Calculated properties

amorphous silicon tin indium zinc oxide (Si0.29Sn0.29In0.26Zn0.16O1.71) was studied in r²SCAN+rVV10 (remark: a learned potential made the glass), where its average Born dynamical charge of indium equals 3.31 e, its average Born dynamical charge of oxygen equals -1.93 e, its average Born dynamical charge of silicon equals 3.33 e, its average Born dynamical charge of tin equals 3.91 e and its average Born dynamical charge of zinc equals 2.19 e.
amorphous Ti67Nb17Ga9Zr7 oxide was studied in r²SCAN+rVV10 (remark: a learned potential made the glass), where its average Born dynamical charge of gallium equals 3.53 e, its average Born dynamical charge of niobium equals 6.25 e, its average Born dynamical charge of oxygen equals -2.59 e, its average Born dynamical charge of titanium equals 5.23 e and its average Born dynamical charge of zirconium equals 5.54 e.
amorphous ITZO (Sn:In:Zn = 50:25:25) was studied in r²SCAN+rVV10 (remark: a learned potential made the glass), where its average Born dynamical charge of indium equals 3.29 e, its average Born dynamical charge of oxygen equals -2.09 e, its average Born dynamical charge of tin equals 4.02 e and its average Born dynamical charge of zinc equals 2.20 e.
amorphous zinc gallium tin oxide (Zn0.46Ga0.35Sn0.19O1.365) was studied in r²SCAN+rVV10 (remark: a learned potential made the glass), where its average Born dynamical charge of gallium equals 2.93 e, its average Born dynamical charge of oxygen equals -2.03 e, its average Born dynamical charge of tin equals 3.96 e and its average Born dynamical charge of zinc equals 2.14 e.
amorphous Al20.1Hf17.1O59.7N3.1 was studied in r²SCAN+rVV10 (remark: a learned potential made the glass), where its average Born dynamical charge of aluminum equals 2.91 e, its average Born dynamical charge of hafnium equals 4.71 e, its average Born dynamical charge of nitrogen equals -2.67 e and its average Born dynamical charge of oxygen equals -2.19 e.
Within r²SCAN+rVV10, amorphous Zr64Y36 oxynitride with 50% N (remark: a learned potential made the glass) is found to have an average Born dynamical charge of nitrogen of -3.34 e, an average Born dynamical charge of oxygen of -2.73 e, an average Born dynamical charge of yttrium of 3.88 e and an average Born dynamical charge of zirconium of 4.72 e.
Within r²SCAN+rVV10, amorphous Se-Ge (48 at.% Ge, balance Se) (remark: a learned potential made the glass) is found to have an average Born dynamical charge of germanium of 2.09 e and an average Born dynamical charge of selenium of -1.92 e.
Within r²SCAN+rVV10, amorphous tantalum hafnium zirconium oxide (Ta0.54Hf0.25Zr0.21O2.27) (remark: a learned potential made the glass) is found to have an average Born dynamical charge of hafnium of 5.28 e, an average Born dynamical charge of oxygen of -2.46 e, an average Born dynamical charge of tantalum of 5.84 e and an average Born dynamical charge of zirconium of 5.42 e.
Within r²SCAN+rVV10, amorphous Si33.6Sr7.9O25.8N32.8 (remark: a learned potential made the glass) is found to have an average Born dynamical charge of nitrogen of -2.26 e, an average Born dynamical charge of oxygen of -1.94 e, an average Born dynamical charge of silicon of 3.12 e and an average Born dynamical charge of strontium of 2.49 e.
amorphous Zn-Ga-Al-O (cation ratio Zn:Ga:Al = 78:12:10) was studied in r²SCAN+rVV10 (remark: a learned potential made the glass), where its average Born dynamical charge of aluminum equals 2.66 e, its average Born dynamical charge of gallium equals 2.83 e, its average Born dynamical charge of oxygen equals -2.00 e and its average Born dynamical charge of zinc equals 2.07 e.
amorphous Si-Al-O (cation ratio Si:Al = 89:11) was studied in r²SCAN+rVV10 (remark: a learned potential made the glass), where its average Born dynamical charge of aluminum equals 2.59 e, its average Born dynamical charge of oxygen equals -1.61 e and its average Born dynamical charge of silicon equals 3.20 e.
Within r²SCAN+rVV10, amorphous Si78Al22 oxynitride with 60% N (remark: a learned potential made the glass) is found to have an average Born dynamical charge of aluminum of 2.84 e, an average Born dynamical charge of nitrogen of -2.28 e, an average Born dynamical charge of oxygen of -1.95 e and an average Born dynamical charge of silicon of 3.22 e.
amorphous Se-Si (34 at.% Si, balance Se) was studied in r²SCAN+rVV10 (remark: a learned potential made the glass), where its average Born dynamical charge of selenium equals -1.09 e and its average Born dynamical charge of silicon equals 2.12 e.
Within r²SCAN+rVV10, amorphous Si-Sr-Ca-O (cation ratio Si:Sr:Ca = 80:12:8) (remark: a learned potential made the glass) is found to have an average Born dynamical charge of calcium of 2.32 e, an average Born dynamical charge of oxygen of -1.68 e, an average Born dynamical charge of silicon of 3.18 e and an average Born dynamical charge of strontium of 2.40 e.
amorphous Si71P15Zr14 oxide was studied in r²SCAN+rVV10 (remark: a learned potential made the glass), where its average Born dynamical charge of oxygen equals -1.72 e, its average Born dynamical charge of phosphorus equals 3.61 e, its average Born dynamical charge of silicon equals 3.36 e and its average Born dynamical charge of zirconium equals 4.48 e.
amorphous Se-Te-Ge (22 at.% Te and 13 at.% Ge, balance Se) was studied in r²SCAN+rVV10 (remark: a learned potential made the glass), where its average Born dynamical charge of germanium equals 2.43 e, its average Born dynamical charge of selenium equals -0.74 e and its average Born dynamical charge of tellurium equals 0.74 e.